Simulation summary

| Formula | Symmetry | Method | Result |
|---|---|---|---|
| NaTaO3 | R-3c | DFT-PBEsol | unit cell volume (hexagonal axes, Z = 6) 356.5 Å³ |
| Ba2Ag3Ge5 (barium silver germanide) | P-4m2 | DFT-r2SCAN | unit cell volume 231.4 Å³; number of formula units Z 1 |
| CdBeSe2 (cadmium beryllium selenide) | Pna21 | DFT-HSE06 | volume of the conventional unit cell 354.9 Å³; number of atoms in the cell 16; volume per atom 22.18 Å³ |
| BaMgCuAs2 (barium magnesium copper arsenide) | I-4m2 | DFT-r2SCAN | unit cell volume 230.8 Å³; number of formula units Z 2; volume per atom 23.08 Å³ |